Simulation summary

crystal, symmetry, theory, remark, bulk modulus [GPa]
Zn2SnSiSb2P2, P1, PET-MAD-S 1.6 (machine-learned potential), -, 60
cesium mercury iodide (Cs2HgI), Cmcm, GGA-PBEsol, -, 7
lithium calcium nickel nitride (LiCa2NiN2), P42/mnm, GGA-PBEsol, -, 83
lanthanum rhodium boride (La2Rh5B4), Fmmm, r²SCAN, -, 186
Eu(SO4)(OH), P21/c, r²SCAN, -, 80
platinum telluride (Pt8Te), I4/mmm, r²SCAN, -, 236
Ti5W, C2/m, LDA, -, 143
Ti-Mn-Tl-In compound Ti6Mn3TlIn2, Cmmm, MACE-MPA-0 (machine-learned potential), doubtful: it relaxed to a cell whose proportions differ from the given one's by over 8%, 96